First-principles data

G-phase Ni16Sc6Ge7 | r²SCAN+rVV10 | volume of the conventional unit cell 1527 Å³ | number of formula units Z 4
NaCl-type NaBr | LDA | volume of the conventional unit cell (8 atoms) 197.1 Å³ | volume per atom 24.64 Å³
CuCd2AlS4 (space group Pmn21) | HSE06+D3 | volume of the conventional unit cell 336.3 Å³ | number of atoms in the cell 16
Pd2Y3Ge4 (space group C2/m, #12) | r2SCAN | volume of the conventional unit cell 371.5 Å³ | number of formula units Z 2 | volume per atom 20.64 Å³
InZnLa2 (space group Pmm2, #25) | HSE06 | volume of the conventional unit cell 116.8 Å³ | number of atoms in the cell 4
Zn3Hg3Se3STe2 (space group Cm, #8) | PBEsol | volume of the conventional unit cell 641.1 Å³ | number of formula units Z 2 | volume per atom 26.71 Å³
Ga2Al2PAs2Sb (space group P1, #1) | r²SCAN+rVV10 | volume of the conventional unit cell 187.5 Å³ | number of atoms in the cell 8 | volume per atom 23.43 Å³
GaLa8Sb5 (space group I-4, #82) | r²SCAN+rVV10 | volume of the conventional unit cell 897.4 Å³ | number of formula units Z 2
TlMgF3 (space group R-3m) | r2SCAN | volume of the conventional unit cell (hexagonal axes, Z = 12) 864.6 Å³ | volume per atom 14.41 Å³
Ba2Cd (space group P4/mmm) | r²SCAN+rVV10 | volume of the conventional unit cell 143.0 Å³ | number of atoms in the cell 3
In3AlO6 (space group R3) | SevenNet-l3i5+D3(BJ) (machine-learned potential) | volume of the conventional unit cell (hexagonal axes) 352.0 Å³ | number of formula units Z 3
Sn8Ba13Si6P22 (space group I-42m, #121) | r²SCAN+rVV10 | volume of the conventional unit cell 2660 Å³ | number of formula units Z 2 | volume per atom 27.14 Å³